[r2SCAN+U] InMnMgO4 [#91]: rms atomic displacement of magnesium per Cartesian direction at 298 K = 0.074 Å, rms atomic displacement of manganese per Cartesian direction at 298 K = 0.064 Å, rms atomic displacement of indium per Cartesian direction at 298 K = 0.068 Å, rms atomic displacement of oxygen per Cartesian direction at 298 K = 0.075 Å
[r2SCAN meta-GGA] Gd3Ir [Pnma], (001) surface, ending in Ir over Gd: workfunction = 3.17 eV
[r2SCAN+D3(BJ)] SiH4 [#15], at 4 GPa: median ħω of optical transitions = 8.759 eV
[HSE06 hybrid DFT] amorphous Sc40O60, point defect v_O, mean over sites (remark: this method failed its lab check; a learned potential made the glass): (−/2−) level relative to the valence band maximum = 5.27 eV, (−/2−) level's depth below the conduction band minimum = 0.21 eV, (2+/0) level relative to the valence band maximum = 4.29 eV, (2+/0) level's depth below the conduction band minimum = 1.20 eV, (0/2−) level relative to the valence band maximum = 5.15 eV, (0/2−) level's depth below the conduction band minimum = 0.33 eV
[PET-OMat-S (machine-learned potential)] Cu3SbSe4 [#215]: enthalpy of formation = -0.19 eV/atom [experiment: Cu3SbSe4 (I-42m): formation enthalpy = -178.6 kJ/mol, or -0.2314 eV/atom (298 K, EMF)]
[r2SCAN+rVV10] In3SbS6 [#11]: me*[010] = 0.33 m_e, electron effective mass along a direction 2° from [001] = 0.52 m_e, me* at 2° from the (100) plane normal = 1.5 m_e
[vdW-DF3-opt2] In3Pt2 [#164], -3% uniaxial strain along [0001]: mean density of states in a window of roughly ±0.2 eV centred on EF = 0.255 states/eV per atom
[r2SCAN meta-GGA] Ag14AuTe [Amm2]: DOS at EF = 0.28 per eV per atom
[r2SCAN meta-GGA] TbAl4 [Imma], (100) surface, ending in TbAl4 over TbAl4: surface energy σ = 1.21 J m⁻²
[r2SCAN meta-GGA] Pd3Pt12Cu [P4/mmm]: DOS at EF = 1.42 per eV per atom
[r2SCAN meta-GGA] Cr3Al2CoS8 [#160], at 300 K: cubic anharmonic force as a percentage of the harmonic force at classical thermal displacements = 16, percent of heat-carrying phonon scattering due to four-phonon processes = 4, percentage of κ_lat carried by phonon coherences = 1
[r2SCAN meta-GGA] MgCu4Ge [F-43m]: enthalpy of formation = -0.03 eV/atom